Compound  Symmetry  Functional  Unit cell volume [Å³]  Number of formula units Z
NbCr2Si  Ama2  PET-OMat-S (machine-learned potential)  213.9  4